Compound  Symmetry  Method  Remark  Result
monoclinic K3Ta2AsS11  Cc  DFT-LDA  -  cell volume V 1531 Å³; number of formula units Z 4
tetragonal Mn2FeZn3  P4/mmm  SevenNet-l3i5 (machine-learned potential)  not the ground state  volume of the unit cell (Z = 2) 161.3 Å³
hexagonal Sb  P6_3/mmc  r2SCAN meta-GGA  -  cell volume (2 atoms) 59.56 Å³
Ba2HfTiRh2P4  C222  HSE06 hybrid DFT  -  cell volume V 424.9 Å³; number of atoms in the cell 20
monoclinic K2TcBr2Cl4  C2/m  r2SCAN+rVV10  -  unit-cell volume (18 atoms) 489.4 Å³
cubic La3Pt3Bi4  I-43d  r2SCAN+rVV10  -  unit cell volume (Z = 4) 1056 Å³
InAu2SbBi2  Cm  MACE-MPA-0 (machine-learned potential)  -  volume of the unit cell (Z = 2) 333.3 Å³
rhombohedral H2Si2O3  R-3  r2SCAN+D4  -  conventional cell volume (hexagonal axes, 84 atoms) 1027 Å³; volume per atom 12.23 Å³